* Zn4SeTe3 [P3m1, No. 156]: HSE06 unit-cell volume 220.4 Å³, number of formula units Z 1
* Ta2MoCo9 [P-3m1, No. 164]: r²SCAN unit-cell volume 138.1 Å³, number of formula units Z 1
* La2TiNbO7 [Ama2]: LDA unit-cell volume 565.0 Å³, number of formula units Z 4
* LaAu [Cmcm, No. 63]: SevenNet-0 (machine-learned potential) unit-cell volume 225.7 Å³, number of atoms in the cell 8